First-principles data

We ran PET-OMat-S (machine-learned potential) on In4GaAl3Sb8 (space group P-4m2) and found that its unit cell volume is 531.3 Å³ and its number of atoms in the cell is 16. When AlSiCN (space group P3m1, No. 156) is calculated with SCAN+rVV10, the unit cell volume is 41.26 Å³ and the number of atoms in the cell is 4. When MnGa₂AlO₆ (space group P1̄, No. 2) is calculated with DFT-HSE06, the unit cell volume is 207.4 Å³ and the number of formula units Z is 2. We ran DFT-r2SCAN on AgAuZn (space group P6₃/mmc, No. 194) and found that its unit cell volume is 98.16 Å³, its number of formula units Z is 2 and its volume per atom is 16.36 Å³. We ran DFT-PBEsol on Ti₈Ir₃Cu₅ (space group P4mm, No. 99) and found that its unit cell volume (Z = 1) is 227.3 Å³ and its volume per atom is 14.20 Å³. We ran DFT-r2SCAN on insoluble anhydrite (calcium sulfate) and found that its unit cell volume is 304.3 Å³ and its number of atoms in the cell is 24. We ran SCAN on WNb (space group Cmme, No. 67) and found that its unit cell volume is 133.4 Å³, its number of atoms in the cell is 8 and its volume per atom is 16.67 Å³. When Ti₄N₄SO (space group Cm, No. 8) is calculated with DFT-PBEsol, the unit cell volume (Z = 2) is 331.7 Å³ and the volume per atom is 16.58 Å³. When Cs2CdSn3Se8 (space group P212121) is calculated with BLYP (remark: it relaxed far from the starting structure), the unit cell volume is 2462 Å³ and the number of formula units Z is 4. We ran r2SCAN+rVV10 on C₁₄H₁₄PtO₁₆ (space group P1̄, No. 2) and found that its unit cell volume is 418.2 Å³ and its number of atoms in the cell is 45. We ran DFT (LDA) on InSbTe₃ (space group Immm, No. 71) and found that its unit cell volume is 599.9 Å³, its number of atoms in the cell is 20 and its volume per atom is 29.99 Å³. When Ge₃SSe₂ (space group C2/c, No. 15) is calculated with DFT-PBEsol, the unit cell volume (Z = 4) is 496.1 Å³. When gallium niobate (space group P2₁2₁2, No. 18) is calculated with PET-OMAD-S (machine-learned potential), the unit cell volume (12 atoms) is 128.8 Å³. We ran DFT-r2SCAN on Dy₁₀TiSi₉O₃₄ (space group Cm, No. 8) and found that its unit cell volume (108 atoms) is 1440 Å³ and its volume per atom is 13.33 Å³. When KCuMoS₄ (space group I4̄, No. 82) is calculated with DFT-r2SCAN, the unit cell volume is 349.6 Å³ and the number of atoms in the cell is 14. We ran SCAN on Pr₃Ga₃Ge₂O₁₀S₃ (space group P6̄2c, No. 190) and found that its unit cell volume is 651.8 Å³ and its number of atoms in the cell is 42.